formula; space group; theory; result
L12 Pd₃Pb; -; revPBE; "conventional cell volume (4 atoms) 70.96 Å³; volume per atom 17.74 Å³"
orthorhombic MnCoNi₂; Pmmm, #47; SevenNet-0 (machine-learned potential); volume of the conventional unit cell (Z = 1) 44.46 Å³
orthorhombic UNb₂O₇; Cmcm, #63; r2SCAN; "volume of the unit cell (40 atoms) 519.2 Å³; volume per atom 12.98 Å³"
monoclinic InNbO₄; C2/m, #12; PBEsol; unit-cell volume (24 atoms) 341.8 Å³